## NiHf2 (space group I4/mcm)
HSE12s results
unit cell volume (12 atoms): 216.1 Å³
volume per atom: 18.01 Å³

## Co3Fe2Ge (space group P-3m1)
MACE-MPA-0 (machine-learned potential) results
unit cell volume (Z = 1): 70.43 Å³

## ZnCd3S2Te2 (space group Pm)
PET-MAD-S 1.6 (machine-learned potential) results
unit cell volume (8 atoms): 227.1 Å³

## IrMn3N (space group P-4m2)
SevenNet-l3i5 (machine-learned potential) results
remark: doubtful
unit cell volume: 59.31 Å³
number of atoms in the cell: 5